Computed values

## ZnIr3Sr2Si4 (No. 115)
DFT-r2SCAN results
size of the Zn NMR quadrupolar coupling CQ: 3.34 MHz
highest-frequency Zn NQR line: 1.00 MHz

## Cs6CaS4 (P63mc), at 300 K
r²SCAN+rVV10 results
lattice thermal conductivity: 0.47 W/mK
lattice thermal conductivity κl in the absence of isotopic disorder: 0.47 W/mK
polycrystalline lattice thermal conductivity (100 nm grain size): 0.37 W/mK
lattice thermal diffusivity: 0.46 mm²/s
isochoric volumetric heat capacity: 1.03 MJ/(m³ K)
anharmonic phonon line width in % of frequency (heat-capacity-weighted average): 4.7